We ran GGA-PBEsol on the (010) surface of GaAlPSb (space group Cm) (4.1 Å film) and found that its surface ionization potential is 5.41 eV. When O6 Sr2 Ti1 Zr1 (001) (space group I4/m) (terminated by Sr$_{2}$O$_{2}$ over ZrTiO$_{4}$, from the bulk band edges) is calculated with HSE, the surface ionization potential is 4.69 eV. We ran HSE on Br10 Pr6 Ru1 (001) (space group P$\bar{1}$) (terminated by Br over Br, Br and Pr, from the bulk band edges) (remark: 4f levels left out) and found that its surface ionization potential is 4.17 eV. We ran r2SCAN+rVV10 on C$_{16}$H$_{12}$CdCl$_{2}$N$_{4}$O$_{2}$ (10$\bar{1}$) (space group C2/c) (terminated by H over H (out of CH), a half-occupied layer of C, C (out of CH), H (out of CH), a half-occupied layer of C, C (out of CH), H and C, from the bulk band edges) and found that its surface ionization potential is 5.52 eV. We ran r²SCAN on post-perovskite MgGeO$_{3}$ (001) (terminated by MgO over O, from the bulk band edges) and found that its surface ionization potential is 6.79 eV. When the (100) surface of KZnPO4 (space group Pna21) (ending in half a plane of K over O, Zn, PO, 2 O, 2 O, PO, Zn, O, 2 K and O, from the bulk band edges) is calculated with HSE, the surface ionization potential is 6.79 eV. When the (10-12) surface of LaTiSbO6 (space group P-31c) (ending in 2 O over 2 O and TiSb, from the bulk band edges) is calculated with HSE, the surface ionization potential is 8.34 eV. When the (110) surface of GeClF (space group P213) is calculated with r²SCAN, the surface ionization potential is 6.82 eV. We ran r²SCAN on Si9 Sn1 (110) (space group I$\bar{4}$) and found that its surface ionization potential is 4.90 eV. We ran r²SCAN on the (100) surface of Cs2CaSiO4 (space group I-4) and found that its surface ionization potential is 4.46 eV. When Bi2 Br1 Eu1 O4 (102) (space group P4/mmm) (terminated by O over O and Bi, from the bulk band edges) is calculated with r²SCAN, the surface ionization potential is 5.76 eV. When As4 Ga4 In1 P1 (010) (space group Imm2) (t$_{film}$ = 8.1 Å) is calculated with mTASK, the surface ionization potential is 5.07 eV.